Computed values

* Zr2CoAl8 (P4/mmm): DFT (LDA) conventional cell volume (11 atoms) 174.0 Å³
* InAlP2 (#166): DFT-r2SCAN volume of the unit cell (hexagonal axes) 220.7 Å³, number of formula units Z 3